r²SCAN predicts that V₉S₈ (P1, #1) has a vibrational contribution to the free energy at 50 K of 46 meV per atom, a vibrational contribution to the free energy at 100 K of 45 meV per atom, a vibrational contribution to the free energy at 200 K of 34 meV per atom, a vibrational contribution to the free energy at 298 K of 14 meV per atom, a vibrational contribution to the free energy at 600 K of -88 meV per atom and a vibrational contribution to the free energy at 1000 K of -282 meV per atom.

r2SCAN+U predicts that Cs2KVF6 (R-3m) has a vibrational contribution to the free energy at 50 K of 37 meV per atom, a vibrational contribution to the free energy at 100 K of 32 meV per atom, a vibrational contribution to the free energy at 200 K of 13 meV per atom, a vibrational contribution to the free energy at 298 K of -17 meV per atom, a vibrational contribution to the free energy at 600 K of -150 meV per atom and a vibrational contribution to the free energy at 1000 K of -385 meV per atom.